DFT results

Formula	Symmetry	System	Functional	Remark	Result
Sc2Rh3Ir3B4	P2/m	-	r²SCAN	-	resistivity times mean free path along worst axis 26.8 ×10⁻¹⁶ Ω m²
SrHgPb	P63mc	-	r²SCAN	-	mean Bader basin volume (Sr) 21.0 Å³; mean Bader basin volume (Hg) 33.4 Å³; mean Bader basin volume (Pb) 37.1 Å³
RuAl(110) on Mo2C(110) (ζ-Fe2N structure)	-	-	r2SCAN+rVV10	-	work of separation 4.32 J/m²; work of adhesion (at most twice the metal's surface energy) 4.32 J/m²; contact angle 53.1 degrees; spacing 1.88 Å
Sr2PbMnCl8	P2/m	-	r2SCAN+U+rVV10	-	electron effective mass 1.40 electron masses
CoPt2	I4/mmm	(103) surface, terminated by CoPt2 over CoPt2	r²SCAN	-	tensile surface stress averaged over directions 3.0 N/m
Au(110)/single-layer PdS2 contact	-	-	r2SCAN+rVV10 with HSE06 band edges	this method failed a lab check: a barrier's change between two contacts, against spectra	electron barrier 0.499 eV; hole barrier 1.738 eV
HgGa4Sb4Te	R3m	under uniaxial strain of +2% in the [11-20] direction	PET-OMat-S (machine-learned potential)	-	lowest optical phonon at the zone centre (negative if imaginary) 20.61 cm⁻¹
CdHgZn2S4	R3m	-4.5% axial strain along [11-20] at fixed cross-section	r2SCAN+D3(BJ)	-	calculated smallest direct gap 1.032 eV
YRu2GeSi	I4mm	99Ru Mössbauer spectroscopy	r²SCAN	-	isomer shift against Ru metal (Ru) -0.37 mm/s; quadrupole coupling (Ru) 0.43 mm/s; field gradient Vzz (Ru) 5.49 ×10²¹ V/m²; field gradient's asymmetry (Ru) 0.42
Ba2LaCu2TaO8	P4/mmm	-	r²SCAN	-	magnetic moment 0.00 μB per atom
BaY2GeN4	Cmcm	-	r²SCAN	-	nearest neighbours (Ge–N) 1.82 Å; nearest neighbours (Y–N) 2.30 Å; nearest neighbours (Ba–N) 2.84 Å
HoYCu2O4	P-3m1	-	r²SCAN	4f levels left out	energy above hull 23 meV/atom; density 6.09 g/cm³
glassy Si0.81Mg0.11Al0.08O1.85	-	-	r²SCAN	a learned potential made the glass	static dielectric constant 4.382
monoclinic HfO2	P21/c	Al on Hf's site next to S on O's site	HSE	Al_Hf–S_O(+7) has rearranged away from the named sites; the host may rearrange around Al_Hf–S_O(+7); Al_Hf–S_O(+7) may not be converged; the host may rearrange around Al_Hf–S_O(+5); Al_Hf–S_O(+5) may not be converged; a level of Al_Hf–S_O may be missing	transition level above valence band (+7/+5) 0.60 eV; transition level below conduction band (+7/+5) 5.09 eV
Cu2CdSnSeS3	Cm	-	HSE06 with spin-orbit coupling	-	excess of the least direct gap over the band gap by HSE06 with spin-orbit coupling 0.00 eV; narrowing of HSE06's band gap by spin-orbit coupling 0.02 eV
Ag2VO2(PO4)	C2/m	electrons in the conduction band	r2SCAN + spin-orbit coupling	The electrons are so heavy that they may hop rather than move in bands, which the calculation assumes	Seebeck coefficient at 300 K (doping 1e+18 per cm³) -759 μV/K; Seebeck coefficient at 300 K (doping 1e+19 per cm³) -560 μV/K; Seebeck coefficient at 300 K (doping 1e+20 per cm³) -361 μV/K; Seebeck coefficient at 300 K (doping 1e+21 per cm³) -156 μV/K
Li2Ti5Se8	C2/m	-	r²SCAN	-	volume 19.4 Å³ per atom
Co3Cu7	C2/m	-	PET-OMat-S (machine-learned potential)	-	lowest optical phonon at the zone centre (negative if imaginary) 101.7 cm⁻¹
La3SbN2	Pmmn	-	r²SCAN	-	mean phonon frequency (La) 114 cm-1; mean phonon frequency (Sb) 90 cm-1; mean phonon frequency (N) 361 cm-1
corundum (Al2O3)	-	calcium–copper complex (Ca_Al–Cu_i)	HSE	the host may rearrange around Ca_Al–Cu_i(-2)	net spin moment (charge -2) 0 μB
C7H8S	P21/c	-	r2SCAN+rVV10	-	electron density of states mass 4.3 m_e; effective density of conduction states at 300 K 2.2e+20 per cm³; distance to the next conduction band 0.00 eV; hole mass 3.8 m_e; hole density of states mass 5.5 m_e; effective density of valence states at 300 K 3.2e+20 per cm³
rhombohedral MgPdF6(01-12)/orthorhombic PtF4(010) interface	-	-	r2SCAN+rVV10 with HSE06 band edges	-	valence offset (film less substrate) -1.84 eV; conduction offset (film less substrate) -0.91 eV
NiPtGa6	C2/m	-	r²SCAN	-	unscreened plasma energy of free electrons 6.17 eV; least unscreened plasma energy over polarisations 5.78 eV; lowest plasmon 14.78 eV; plasmonic quality −ε1/ε2 at 633 nm 0.59; sunlight absorbed by an opaque piece 29 %; daylight through a 10 nm film 20 %
CdZn3Te4	P-43m	-	r2SCAN+rVV10	-	formation energy -0.52 eV per atom
Ti8Fe2ZnCd	I4/mmm	-	GGA-PBEsol	-	volume 15.2 Å³ per atom
RbKLi2Se2	P4mm	+3% biaxial (110) strain at constant perpendicular cell length	r²SCAN	-	lowest optical phonon at the zone centre (negative if imaginary) 68.40 cm⁻¹; mean electronic relative permittivity 3.682; long-wavelength refractive index (mean over directions) 1.919
AlN	-	iron at the aluminum position (Fe_Al)	HSE	-	zero phonon line (hole capture at charge -1) 3.30 eV; relaxation energy (hole capture at charge -1) 0.68 eV; mean phonon energy (hole capture at charge -1) 87 meV; lower bound on the Huang Rhys factor (hole capture at charge -1) 7.9; classical barrier to nonradiative capture (hole capture at charge -1) 2.51 eV; emission peak if radiative (hole capture at charge -1) 2.62 eV
La2Zr2O7	C2/m	aluminum at the zirconium position (Al_Zr)	HSE	-	transition level above valence band (+2/+1) 1.00 eV; transition level below conduction band (+2/+1) 4.64 eV; transition level above valence band (+1/-1) 1.22 eV; transition level below conduction band (+1/-1) 4.42 eV
Ba2SrB6O12	R-3c	-	r²SCAN	-	electron Frohlich coupling 3.20; electron polaron binding 159 meV; electron polaron mass 1.1 m_e; hole Frohlich coupling 8.55; mean longitudinal polar phonon 47 meV
Cs2CeI4Br2	C2/m	-	r2SCAN+rVV10 shifted to the HSE06 gap	-	calculated onset above band gap 0.36 eV; onset of direct absorption at 10 per μm 2.56 eV; direct absorption at 589 nm 0.00 per μm; efficiency of an ideal solar cell 0.5 μm thick by direct absorption 15.1 %
La4FeGa3O12	P-1	-	r2SCAN+U	-	field gradient Vzz (Fe) -0.74 ×10²¹ V/m²; field gradient's asymmetry (Fe) 0.27
Li3PuBr8	C2/m	-	HSE	-	calculated gap of one spin 3.96 eV